At the DFT (PBE) level, Pb3Ge2Si (#156) shows a cell volume V of 195.9 Å³, a number of formula units Z of 1 and a volume per atom of 32.65 Å³.
According to r²SCAN+rVV10, KCo2As2 (I4/mmm) has a cell volume V (Z = 2) of 187.2 Å³ and a volume per atom of 18.72 Å³.
At the PET-OMAD-S (machine-learned potential) level, C (Fd-3m) shows a conventional cell volume (8 atoms) of 44.91 Å³ and a volume per atom of 5.613 Å³.
According to hybrid DFT (HSE06), Ti2Fe3As2 (#160) has a conventional cell volume (hexagonal axes, 21 atoms) of 264.0 Å³ and a volume per atom of 12.57 Å³.
According to TM, KScSe2 (#166) has a unit-cell volume (hexagonal axes) of 307.6 Å³ and a number of formula units Z of 3.
According to DFT (PBE), Cu2BiBr (P-6m2) has a volume of the conventional unit cell (Z = 1) of 85.23 Å³.
According to DFT (PBEsol), TaMn2B (#63) has a volume of the conventional unit cell (Z = 4) of 171.7 Å³.
At the hybrid DFT (HSE06) level, Ga4As3P (#215) shows a conventional cell volume (8 atoms) of 178.1 Å³.
According to GFN1-xTB (tight binding), CuPt-type InAlP2 has a unit-cell volume (hexagonal axes) of 285.5 Å³ and a number of formula units Z of 3.
At the DFT (r2SCAN) level, K2ReI6 (#14) shows a cell volume V of 730.4 Å³ and a number of atoms in the cell of 18.
According to DFT (PBEsol), SnZrI5Cl (P1) has a volume of the unit cell of 299.8 Å³ and a number of atoms in the cell of 8.
According to revTPSS, PbSnSe2 (#123) has a unit-cell volume (Z = 1) of 112.7 Å³.